Ba₆AgAu₅ intermetallic (space group Immm) by r²SCAN => intraband plasma frequency 4.76 eV, rms Fermi velocity ⟨v_F²⟩^(1/2) 5.82 ×10⁵ m/s, bulk resistivity × electron mean free path 13.3 ×10⁻¹⁶ Ω m², lowest free-carrier plasma energy 4.73 eV, largest intraband plasma frequency 4.81 eV, ρλ product along the best axis 12.9 ×10⁻¹⁶ Ω m²
ErNi₂Si₂ (erbium nickel silicide) (space group I4/mmm) by r²SCAN => intraband plasma frequency 5.10 eV, rms Fermi velocity ⟨v_F²⟩^(1/2) 4.76 ×10⁵ m/s, bulk resistivity × electron mean free path 10.1 ×10⁻¹⁶ Ω m², lowest free-carrier plasma energy 4.60 eV, largest intraband plasma frequency 5.96 eV, ρλ product along the best axis 7.93 ×10⁻¹⁶ Ω m²
MgCu₃Al₉ intermetallic (space group C2/m) by r²SCAN => intraband plasma frequency 5.66 eV, rms Fermi velocity ⟨v_F²⟩^(1/2) 7.55 ×10⁵ m/s, bulk resistivity × electron mean free path 12.5 ×10⁻¹⁶ Ω m², lowest free-carrier plasma energy 4.96 eV, largest intraband plasma frequency 6.09 eV, ρλ product along the best axis 11.2 ×10⁻¹⁶ Ω m²
YSc2Al2 (space group Cmcm) by r²SCAN => intraband plasma frequency 2.76 eV, rms Fermi velocity ⟨v_F²⟩^(1/2) 3.23 ×10⁵ m/s, bulk resistivity × electron mean free path 22.1 ×10⁻¹⁶ Ω m², lowest free-carrier plasma energy 1.94 eV, largest intraband plasma frequency 3.38 eV, ρλ product along the best axis 14.2 ×10⁻¹⁶ Ω m²
Zr₃Co₂Zn₃ intermetallic (space group P6̄2m) by r²SCAN => intraband plasma frequency 3.08 eV, rms Fermi velocity ⟨v_F²⟩^(1/2) 2.96 ×10⁵ m/s, bulk resistivity × electron mean free path 16.5 ×10⁻¹⁶ Ω m², lowest free-carrier plasma energy 2.82 eV, largest intraband plasma frequency 3.54 eV, ρλ product along the best axis 13.6 ×10⁻¹⁶ Ω m²
K₂TlAs (potassium thallium arsenide) (space group Pbcm) by r2SCAN+rVV10 => intraband plasma frequency 0.57 eV, rms Fermi velocity ⟨v_F²⟩^(1/2) 1.92 ×10⁵ m/s, bulk resistivity × electron mean free path 360 ×10⁻¹⁶ Ω m², lowest free-carrier plasma energy 0.26 eV, largest intraband plasma frequency 0.84 eV, ρλ product along the best axis 190 ×10⁻¹⁶ Ω m²
La₂IrPdP₂O₂ (space group P4̄m2) by r²SCAN => intraband plasma frequency 3.82 eV, rms Fermi velocity ⟨v_F²⟩^(1/2) 4.53 ×10⁵ m/s, bulk resistivity × electron mean free path 18.5 ×10⁻¹⁶ Ω m², lowest free-carrier plasma energy 0.36 eV, largest intraband plasma frequency 4.67 eV, ρλ product along the best axis 12.3 ×10⁻¹⁶ Ω m²
Ca₅Pd₆In intermetallic (space group Immm) by r²SCAN => intraband plasma frequency 4.24 eV, rms Fermi velocity ⟨v_F²⟩^(1/2) 6.47 ×10⁵ m/s, bulk resistivity × electron mean free path 18.7 ×10⁻¹⁶ Ω m², lowest free-carrier plasma energy 3.93 eV, largest intraband plasma frequency 4.46 eV, ρλ product along the best axis 16.8 ×10⁻¹⁶ Ω m²